First-principles data

BaPr2ZnO5 (space group I4/mcm) | r²SCAN (remark: 4f levels left out) | gap slope with pressure: -7.7 meV/GPa | calculated gap slope with log volume: 0.96 eV | calculated least direct gap slope with log volume: -0.05 eV | hydrostatic bulk modulus: 125 GPa
BaAgNbS4 (space group P2_1/m, no. 11) | r²SCAN+rVV10 | gap slope with pressure: -54.0 meV/GPa | calculated gap slope with log volume: 1.47 eV | hydrostatic bulk modulus: 27.1 GPa
Li3NbO4 (space group I-43m, no. 217) | r²SCAN | gap slope with pressure: -6.0 meV/GPa | calculated gap slope with log volume: 0.63 eV | calculated least direct gap slope with log volume: 0.73 eV | hydrostatic bulk modulus: 104 GPa
BaCoSbO5 (space group C2/c, no. 15) | r²SCAN+U | gap slope with pressure: 15.1 meV/GPa | calculated gap slope with log volume: -1.58 eV | calculated least direct gap slope with log volume: -1.54 eV | log moment slope with log volume: 0.04 | hydrostatic bulk modulus: 105 GPa
RbCuMgSe2 (space group Cmme) | r²SCAN+rVV10 | gap slope with pressure: -85.6 meV/GPa | calculated gap slope with log volume: 2.15 eV | calculated least direct gap slope with log volume: 2.03 eV | hydrostatic bulk modulus: 25.1 GPa
HfS2 (space group P2_1/m, no. 11) | r²SCAN | gap slope with pressure: -48.4 meV/GPa | calculated gap slope with log volume: 4.08 eV | calculated least direct gap slope with log volume: 3.32 eV | hydrostatic bulk modulus: 84.4 GPa; vs lab value: HfS2 (P-3m1): bulk modulus 31.9 GPa
Ca2GaTaO6 (space group P2_1/c, no. 14) | r²SCAN | gap slope with pressure: 27.7 meV/GPa | calculated gap slope with log volume: -5.12 eV | calculated least direct gap slope with log volume: -5.03 eV | hydrostatic bulk modulus: 185 GPa
Ag2FeGeS4 (space group I-4, no. 82) | r²SCAN | gap slope with pressure: 4.5 meV/GPa | calculated gap slope with log volume: -0.29 eV | calculated least direct gap slope with log volume: -0.33 eV | log moment slope with log volume: 0.13 | hydrostatic bulk modulus: 65.1 GPa
CsSmGeS4 (space group P2_12_12_1, no. 19) | r²SCAN+rVV10 (remark: 4f levels left out) | gap slope with pressure: -60.6 meV/GPa | calculated gap slope with log volume: 1.56 eV | hydrostatic bulk modulus: 25.7 GPa
PtSnS4 (space group P2/m) | r²SCAN+rVV10 | gap slope with pressure: -201 meV/GPa | calculated gap slope with log volume: 5.44 eV | calculated least direct gap slope with log volume: 2.84 eV | hydrostatic bulk modulus: 27.0 GPa
Ag2CuAsS4 (space group I-4, no. 82) | r²SCAN | gap slope with pressure: 37.5 meV/GPa | calculated gap slope with log volume: -2.44 eV | calculated least direct gap slope with log volume: -2.38 eV | hydrostatic bulk modulus: 65.1 GPa
Sr3MnSi2O8 (space group P-3m1, no. 164) | r²SCAN+U | gap slope with pressure: -3.8 meV/GPa | calculated gap slope with log volume: 0.40 eV | calculated least direct gap slope with log volume: 0.40 eV | log moment slope with log volume: 0.02 | hydrostatic bulk modulus: 106 GPa
Rb2CuAuS2 (space group C2/m, no. 12) | r²SCAN+rVV10 | gap slope with pressure: -61.7 meV/GPa | calculated gap slope with log volume: 1.11 eV | calculated least direct gap slope with log volume: 1.12 eV | hydrostatic bulk modulus: 18.0 GPa
cubic HfO2 (space group Fm-3m, no. 225) | r²SCAN | gap slope with pressure: 9.9 meV/GPa | calculated gap slope with log volume: -2.69 eV | calculated least direct gap slope with log volume: -2.69 eV | hydrostatic bulk modulus: 271 GPa; vs lab value: HfO2 (PbCl2 type, Pnma): bulk modulus 340 GPa
corundum-type Mg4Ta2O9 (space group P-3c1) | r²SCAN | gap slope with pressure: 4.4 meV/GPa | calculated gap slope with log volume: -0.71 eV | calculated least direct gap slope with log volume: -0.57 eV | hydrostatic bulk modulus: 163 GPa
YRuO4 (space group P2_1/c, no. 14) | r²SCAN | gap slope with pressure: -4.4 meV/GPa | calculated gap slope with log volume: 0.74 eV | calculated least direct gap slope with log volume: 0.74 eV | log moment slope with log volume: 0.30 | hydrostatic bulk modulus: 167 GPa
Ba2GeTe3 (space group C2/c, no. 15) | r²SCAN+rVV10 | gap slope with pressure: -43.6 meV/GPa | calculated gap slope with log volume: 1.40 eV | calculated least direct gap slope with log volume: 1.32 eV | hydrostatic bulk modulus: 32.1 GPa
Ba3MnS5 (space group I4/mcm, no. 140) | r²SCAN+rVV10 | gap slope with pressure: -13.7 meV/GPa | calculated gap slope with log volume: 0.61 eV | calculated least direct gap slope with log volume: 0.77 eV | log moment slope with log volume: 0.32 | hydrostatic bulk modulus: 44.4 GPa
C12H12AlCl2N (space group P2_1, no. 4) | r²SCAN+rVV10 | gap slope with pressure: -67.0 meV/GPa | calculated gap slope with log volume: 0.71 eV | calculated least direct gap slope with log volume: 0.62 eV | hydrostatic bulk modulus: 10.7 GPa
AgBiIn4S8 (space group R3m, no. 160) | r²SCAN | gap slope with pressure: 12.0 meV/GPa | calculated gap slope with log volume: -0.81 eV | calculated least direct gap slope with log volume: -1.18 eV | hydrostatic bulk modulus: 67.2 GPa
C12H12Cl2CoN2 (space group P-1, no. 2) | r²SCAN+rVV10 | gap slope with pressure: -30.0 meV/GPa | calculated gap slope with log volume: 0.43 eV | calculated least direct gap slope with log volume: 0.39 eV | log moment slope with log volume: 0.03 | hydrostatic bulk modulus: 14.3 GPa
Rb2Cu2CrS4 (space group P4_2/mcm, no. 132) | r²SCAN | gap slope with pressure: -60.8 meV/GPa | calculated gap slope with log volume: 2.12 eV | calculated least direct gap slope with log volume: 1.33 eV | log moment slope with log volume: 0.25 | hydrostatic bulk modulus: 34.9 GPa
CuNbO3 (space group C2/m, no. 12) | r²SCAN | gap slope with pressure: 20.9 meV/GPa | calculated gap slope with log volume: -0.80 eV | calculated least direct gap slope with log volume: -0.74 eV | hydrostatic bulk modulus: 38.4 GPa
stannite Cu2CdGeS4 | r²SCAN | gap slope with pressure: 55.2 meV/GPa | calculated gap slope with log volume: -4.27 eV | calculated least direct gap slope with log volume: -4.27 eV | hydrostatic bulk modulus: 77.3 GPa
BiScSe3 (space group P2_1/m, no. 11) | r²SCAN+rVV10 | gap slope with pressure: -66.3 meV/GPa | calculated gap slope with log volume: 2.33 eV | calculated least direct gap slope with log volume: -0.25 eV | hydrostatic bulk modulus: 35.1 GPa
CsAuSe (space group Cmcm, no. 63) | r²SCAN+rVV10 | gap slope with pressure: -11.2 meV/GPa | calculated gap slope with log volume: 0.19 eV | hydrostatic bulk modulus: 16.9 GPa
C14H28CoNa2O20 (space group P-1, no. 2) | r²SCAN+U+rVV10 | gap slope with pressure: -43.2 meV/GPa | calculated gap slope with log volume: 1.08 eV | calculated least direct gap slope with log volume: 0.37 eV | hydrostatic bulk modulus: 24.9 GPa
Rb2C2 (space group Pnma, no. 62) | r²SCAN | gap slope with pressure: 28.5 meV/GPa | calculated gap slope with log volume: -0.56 eV | calculated least direct gap slope with log volume: 0.15 eV | hydrostatic bulk modulus: 19.7 GPa
perrierite-type Sr4Ti5Si4O22 (space group C2/m, no. 12) | r²SCAN | gap slope with pressure: 2.1 meV/GPa | calculated gap slope with log volume: -0.30 eV | calculated least direct gap slope with log volume: -0.30 eV | hydrostatic bulk modulus: 139 GPa
MgTi2O2(PO4)2 (space group P2_1/c, no. 14) | r²SCAN | gap slope with pressure: 7.6 meV/GPa | calculated gap slope with log volume: -0.82 eV | hydrostatic bulk modulus: 107 GPa
CsCuZrSe3 (space group Cmcm, no. 63) | r²SCAN+rVV10 | gap slope with pressure: -20.9 meV/GPa | calculated gap slope with log volume: 0.78 eV | calculated least direct gap slope with log volume: 0.78 eV | hydrostatic bulk modulus: 37.5 GPa
LiCa2AuN2 (space group P42/mnm) | r²SCAN | gap slope with pressure: -9.2 meV/GPa | calculated gap slope with log volume: 0.73 eV | calculated least direct gap slope with log volume: 0.73 eV | hydrostatic bulk modulus: 79.2 GPa